Calculated properties

rhombohedral InP (indium phosphide) (R3̄m) by GFN1-xTB (tight binding) -> cell volume V (hexagonal axes, 12 atoms) 331.7 Å³
PbSiSn2 (R3m) by PBEsol -> volume of the unit cell (hexagonal axes, 12 atoms) 385.6 Å³